Computed values

Q: What does EAM (force field) give for CoPtNi [P3m1]?
A: The volume of the conventional unit cell (3 atoms) is 36.64 Å³.

Q: What does PBE give for rhombohedral tin monocarbide [R3m]?
A: The volume of the conventional unit cell (hexagonal axes) is 493.1 Å³ and the number of formula units Z is 15.

Q: What does MACE-MPA-0 (machine-learned potential) give for cubic Be4 O1 Se3 [P$\bar{4}$3m]?
A: The volume of the conventional unit cell is 115.8 Å³, the number of atoms in the cell is 8 and the volume per atom is 14.48 Å³.

Q: What does r2SCAN give for monoclinic B1 C1 Ca4 Co4 Si2 [C2/m]?
A: The volume of the conventional unit cell (Z = 2) is 414.6 Å³.

Task: estimate the PBEsol result for monoclinic lanthanum aluminium oxide [C2/c].
Answer: volume of the conventional unit cell 568.7 Å³, number of formula units Z 8 and volume per atom 14.22 Å³

Q: What does r2SCAN give for zinc blende aluminum monophosphide?
A: The volume of the conventional unit cell (8 atoms) is 163.9 Å³.

Task: estimate the PBEsol result for rhombohedral elemental bismuth [R$\bar{3}$m].
Answer: volume of the conventional unit cell (hexagonal axes, 6 atoms) 206.5 Å³ and volume per atom 34.42 Å³

Task: estimate the r2SCAN result for tetragonal Nb1 Rh2 Ti5 [I4/mmm].
Answer: volume of the conventional unit cell 251.5 Å³, number of formula units Z 2 and volume per atom 15.72 Å³